DFT results

Task: estimate the PET-OMat-S (machine-learned potential) result for NiAuSn6Bi2 (space group C2).
Answer: cell volume (20 atoms) 520.6 Å³ and volume per atom 26.03 Å³

Q: What does HSE06 give for ilmenite-type ZnGeO3?
A: The cell volume (hexagonal axes) is 296.4 Å³ and the number of atoms in the cell is 30.